{"formula": "monoclinic Na3Ce2InS6", "sg": "C2/m", "xc": "r²SCAN", "calculated minimum direct energy gap [eV]": 0.39}